DFT results

Crystal	Symmetry	Method	Result
AlTi2O	P6_3/mmc, hexagonal	DFT-r2SCAN	unit-cell volume (8 atoms) 102.4 Å³
Al2Ba2Te5	C2/c, monoclinic	DFT-r2SCAN	unit-cell volume 1377 Å³; number of formula units Z 4
ordered Cd0.75Zn0.25Se0.5Te0.5	Cmm2, orthorhombic	PBE+D4	unit-cell volume (16 atoms) 482.7 Å³; volume per atom 30.17 Å³
BaCa2O3	P1	DFT-r2SCAN	unit-cell volume 1201 Å³; number of atoms in the cell 72